Computed values

| compound | symmetry | system | method | result |
|---|---|---|---|---|
| TlScMo2O8 | P-3m1 | holes | r2SCAN with spin–orbit coupling | highest power factor over relaxation time (300 K) 15 ×10¹⁰ W/(m K² s); highest power factor over relaxation time (600 K) 24 ×10¹⁰ W/(m K² s); highest power factor over relaxation time (900 K) 30 ×10¹⁰ W/(m K² s) |
| DyBi2O4Cl | P4/mmm | electrons | r2SCAN with spin–orbit coupling | Seebeck coefficient at 300 K (doping 1e+18 per cm³) -348 μV/K; Seebeck coefficient at 300 K (doping 1e+19 per cm³) -164 μV/K; Seebeck coefficient at 300 K (doping 1e+20 per cm³) -47 μV/K |